Calculated properties

PET-OMat-S (machine-learned potential) predicts that CrTi₂SiC₄ (P3m1, no. 156) has a conventional cell volume of 95.41 Å³, a number of formula units Z of 1 and a volume per atom of 11.93 Å³.

DFT-r2SCAN predicts that Gd₂PdPt₃Ge₄ (P4̄m2, no. 115) has a conventional cell volume of 185.7 Å³ and a number of atoms in the cell of 10.

DFT-PBEsol predicts that LaAg₂In (Fm3̄m, no. 225) has a conventional cell volume of 359.0 Å³ and a number of atoms in the cell of 16.

DFT-r2SCAN predicts that Sc2Ti3Si4 (P21/c) has a conventional cell volume of 295.7 Å³, a number of formula units Z of 2 and a volume per atom of 16.43 Å³.